First-principles data

1. Zr4ZnCdC in P-1: HSE06 unit cell volume 268.3 Å³, number of atoms in the cell 14, volume per atom 19.16 Å³